Simulation summary

At the r²SCAN level, Al3IrSc4 [Pmmm] shows an interband ε2 at 0.5 eV of 22, an interband ε2 at 0.75 eV of 24, an interband ε2 at 1 eV of 22, an interband ε2 at 1.25 eV of 28, an interband ε2 at 1.5 eV of 33 and an interband ε2 at 2 eV of 27.
At the r²SCAN level, Al6PtPd5 [Immm] shows an interband ε2 at 0.5 eV of 27, an interband ε2 at 0.75 eV of 7.3, an interband ε2 at 1 eV of 3.6, an interband ε2 at 1.25 eV of 2.0, an interband ε2 at 1.5 eV of 1.2 and an interband ε2 at 2 eV of 1.1.
According to r²SCAN, In7Au2Ba3 [R-3m] has an interband ε2 at 0.5 eV of 72, an interband ε2 at 0.75 eV of 48, an interband ε2 at 1 eV of 40, an interband ε2 at 1.25 eV of 35, an interband ε2 at 1.5 eV of 26 and an interband ε2 at 2 eV of 18.
At the r²SCAN level, Ru2Y2Si2C [C2/m] shows an interband ε2 at 0.5 eV of 26, an interband ε2 at 0.75 eV of 32, an interband ε2 at 1 eV of 32, an interband ε2 at 1.25 eV of 25, an interband ε2 at 1.5 eV of 19 and an interband ε2 at 2 eV of 15.
According to r²SCAN, Zn2Ga [Pnma] has an interband ε2 at 3 eV of 18 and an interband ε2 at 5 eV of 2.2.
According to r²SCAN, Re3Pr2B6 [C2/c] has an interband ε2 at 3 eV of 16 and an interband ε2 at 5 eV of 11.
At the r²SCAN level, ordered Ta0.25Nb0.75V2 [P3m1] shows an interband ε2 at 3 eV of 20 and an interband ε2 at 5 eV of 14.
According to r²SCAN, BaInGe [P63/mmc] has an interband ε2 at 0.5 eV of 24, an interband ε2 at 0.75 eV of 14, an interband ε2 at 1 eV of 13, an interband ε2 at 1.25 eV of 12, an interband ε2 at 1.5 eV of 14 and an interband ε2 at 2 eV of 18.